Simulation summary

Calculations on LaYCu4Sn4 [P4mm] with r2SCAN yield an ωp of 4.23 eV, a square root of the mean-square Fermi velocity of 6.63 ×10⁵ m/s, a figure of merit ρ0λ of 19.3 ×10⁻¹⁶ Ω m², a smallest intraband plasma frequency of 3.45 eV, a plasma frequency along the direction where it is highest of 4.57 eV and an electrical resistivity times electron mean free path (ρ·λ) for transport along the best axis of 16.7 ×10⁻¹⁶ Ω m².
Calculations on Mg4PdIn2 [Cmmm] with r2SCAN yield an ωp of 5.42 eV, a square root of the mean-square Fermi velocity of 9.05 ×10⁵ m/s, a figure of merit ρ0λ of 16.0 ×10⁻¹⁶ Ω m², a smallest intraband plasma frequency of 4.72 eV, a plasma frequency along the direction where it is highest of 5.90 eV and an electrical resistivity times electron mean free path (ρ·λ) for transport along the best axis of 13.4 ×10⁻¹⁶ Ω m².